* monoclinic LaGaSe2 in C2: r2SCAN+rVV10 K_0 64 GPa